First-principles data

Q: What does r2SCAN+U give for FeAsO4 [Cmmm]?
A: The net moment is 0.00 μB per formula unit.

Q: What does r2SCAN give for tetragonal Tl₂SnO₂F₂ [I4/mmm, no. 139]?
A: The net moment is 0.00 μB per formula unit.

Q: What does PBEsol give for tetragonal Zr₂CuAl₈ [P4/mmm, no. 123]?
A: The net moment is 0.00 μB per formula unit.

Task: estimate the PBE result for hexagonal ScAs (scandium arsenide) [P6₃/mmc, no. 194].
Answer: net moment 0.00 μB per formula unit

Q: What does r2SCAN give for cubic Ca₆ZrO₈ [Fm3̄m, no. 225]?
A: The net moment is 0.00 μB per formula unit.

Q: What does EV93 give for tetragonal VCrIr₆ [P4/mmm, no. 123] (remark: another spin order may be lower)?
A: The net moment is 1.50 μB per formula unit.

Task: estimate the r2SCAN+rVV10 result for cubic Cs₂NaVCl₆ [Fm3̄m, no. 225].
Answer: net moment 2.0 μB per formula unit

Task: estimate the r2SCAN result for trigonal Li₅W₇Si₄N₁₈ [P3m1, no. 156] (remark: the magnetic order is undecided).
Answer: net moment 1.44 μB per formula unit

Q: What does LDA give for tetragonal CrWFe₂Ga₄Ge₄ [I4̄2m, no. 121] (remark: another spin order may be lower)?
A: The net moment is 4.38 μB per formula unit.

Task: estimate the r2SCAN result for hexagonal La₃TiBi₅ [P6₃/mcm, no. 193].
Answer: net moment 0.00 μB per formula unit

Task: estimate the r2SCAN result for rhombohedral Ti₂WB₆ [R3m, no. 160].
Answer: net moment 0.00 μB per formula unit

Task: estimate the r2SCAN+rVV10 result for tetragonal Ag₅CuBr₈ [I4̄, no. 82].
Answer: net moment 1.66 μB per formula unit

Q: What does HSE06 give for monoclinic Na₄CaCd₃Zr₂O₁₀ [C2/m, no. 12]?
A: The net moment is 0.00 μB per formula unit.

Task: estimate the r2SCAN+U result for triclinic Ti₃O₅F [P1̄, no. 2].
Answer: net moment 1.00 μB per formula unit

Task: estimate the r2SCAN+rVV10 result for monoclinic CaPbTi₂O₆ [Pm, no. 6].
Answer: net moment 0.00 μB per formula unit

Q: What does r2SCAN+rVV10 give for K2H [P-3m1]?
A: The net moment is 0.00 μB per formula unit.

Task: estimate the r2SCAN+rVV10 result for monoclinic Pd₂S₃Br [C2/m, no. 12].
Answer: net moment 0.00 μB per formula unit

Q: What does r2SCAN give for Fe3Pd3Pt2 [Pmmm]?
A: The net moment is 11.7 μB per formula unit.

Task: estimate the r2SCAN result for LiNbB3H [Cmcm].
Answer: net moment 0.00 μB per formula unit

Q: What does PBEsol give for cubic PbSrFeBiO₆ [F4̄3m, no. 216] (remark: not the ground state)?
A: The net moment is 2.93 μB per formula unit.

Task: estimate the r2SCAN result for Co7B3 [P63mc].
Answer: net moment 9.55 μB per formula unit

Task: estimate the N12 result for monoclinic MnCo₄Ni [P2/m, no. 10] (remark: another spin order may be lower).
Answer: net moment 9.98 μB per formula unit

Q: What does r2SCAN give for orthorhombic KGa₂ [Imma, no. 74]?
A: The net moment is 0.00 μB per formula unit.

Q: What does vdW-DF-cx give for trigonal Rh₂Co₃Ni [P3m1, no. 156] (remark: another spin order may be lower)?
A: The net moment is 6.01 μB per formula unit.

Task: estimate the r2SCAN result for tetragonal Cr₂AgAu₉ [P4/mmm, no. 123].
Answer: net moment 9.07 μB per formula unit

Q: What does r2SCAN+rVV10 give for monoclinic CsSeO₂F [P2₁/m, no. 11]?
A: The net moment is 0.00 μB per formula unit.

Q: What does r2SCAN+rVV10 give for trigonal AgBiTe₂ (silver bismuth telluride) [P3m1, no. 156]?
A: The net moment is 0.00 μB per formula unit.

Q: What does r2SCAN give for monoclinic AgNb₂Se₄ [Cm, no. 8]?
A: The net moment is 0.00 μB per formula unit.

Q: What does optB86b-vdW give for monoclinic Te₃I₂ [C2/m, no. 12]?
A: The net moment is 0.00 μB per formula unit.

Task: estimate the r2SCAN result for hexagonal Nb₃Ni₃SiB₂ [P6̄2m, no. 189].
Answer: net moment 0.00 μB per formula unit

Q: What does r2SCAN+rVV10 give for trigonal Sc₂Ge₃Cl₁₂ [P31m, no. 157]?
A: The net moment is 0.00 μB per formula unit.

Task: estimate the r2SCAN result for tetragonal GdYZn₂As₂O₂ [P4mm, no. 99].
Answer: net moment 0.00 μB per formula unit